Computed values

| compound | symmetry | theory | result |
|---|---|---|---|
| VSrAsO₆ | P312 | r²SCAN | unit cell volume 113.9 Å³; number of atoms in the cell 9 |
| Pb₃CGe₂ | P3m1 | PET-OMat-S (machine-learned potential) | unit cell volume 172.0 Å³; number of formula units Z 1 |
| PbCd₄Se₅ (lead cadmium selenide) | C2/m | SevenNet-l3i5 (machine-learned potential) | unit cell volume (20 atoms) 497.4 Å³ |
| HgCu₂GeSeS₃ | Cm | r²SCAN | unit cell volume 330.7 Å³; number of atoms in the cell 16 |
| In₂BC₂ | I4/mmm | PET-OMat-S (machine-learned potential) | unit cell volume 138.9 Å³; number of formula units Z 2 |
| cubic Ti₂C | - | DFT-LDA | unit cell volume 612.2 Å³; number of atoms in the cell 48 |
| intermetallic CrRuAl₃ | P3m1 | r²SCAN | unit cell volume (Z = 1) 81.25 Å³; volume per atom 16.25 Å³ |
| SrOsSi (strontium osmium silicide) | P4/nmm | r2SCAN+rVV10 | unit cell volume 138.7 Å³; number of formula units Z 2 |
| intermetallic W₂Co | Cmcm | r²SCAN | unit cell volume 168.5 Å³; number of atoms in the cell 12 |
| SnSSe | Pm | r2SCAN+D3(BJ) | unit cell volume (12 atoms) 296.3 Å³; volume per atom 24.69 Å³ |
| intermetallic Y₄Cr₆Pt₇ | R3̄m | GGA-PBE | unit cell volume (hexagonal axes, Z = 3) 925.1 Å³ |
| intermetallic Ta₂WCo₅ | Pmmm | GGA-PBEsol | unit cell volume 99.09 Å³; number of atoms in the cell 8; volume per atom 12.39 Å³ |
| SrCaCo₂O₄ (strontium calcium cobalt oxide) | I4/mmm | MACE-MPA-0 (machine-learned potential) | unit cell volume 209.1 Å³; number of atoms in the cell 16 |
| La₃MgO (lanthanum magnesium oxide) | Pm3̄m | r2SCAN+rVV10 | unit cell volume 132.6 Å³; number of atoms in the cell 5 |
| Al₇As₄Sb₃ | R3m | GGA-PBEsol | unit cell volume (hexagonal axes) 1070 Å³; number of formula units Z 3 |
| BaS₃ (barium sulfide) | P4̄2₁m | r2SCAN+rVV10 | unit cell volume (8 atoms) 196.8 Å³; volume per atom 24.60 Å³ |
| AgCuS (silver copper sulfide) | Cmcm | HSE | unit cell volume (Z = 4) 230.8 Å³ |
| Ta₃AlB₈ (tantalum aluminum boride) | P6/mmm | DFT-LDA | unit cell volume 105.2 Å³; number of atoms in the cell 12 |
| Ru3Rh | P-6m2 | MACE-MPA-0 (machine-learned potential) | unit cell volume (Z = 1) 55.66 Å³ |
| MnTl₂V₂O₈ (manganese thallium vanadium oxide) | P4bm | PBE+U | unit cell volume 461.2 Å³; number of atoms in the cell 26; volume per atom 17.74 Å³ |
| Ca₂ScNbO₆ (calcium scandium niobium oxide) | P4/mmm | PET-OMat-S (machine-learned potential) | unit cell volume (Z = 1) 133.2 Å³; volume per atom 13.32 Å³ |
| In₃PSb₂ | Imm2 | PET-OMAD-S (machine-learned potential) | unit cell volume (12 atoms) 374.1 Å³; volume per atom 31.18 Å³ |
| Lu₃Zn₄Si₂ (lutetium zinc silicide) | P6̄2m | HSEsol+SOC | unit cell volume (9 atoms) 157.9 Å³ |
| α-ScO₂H | - | r2SCAN+rVV10 | unit cell volume 156.5 Å³; number of atoms in the cell 16 |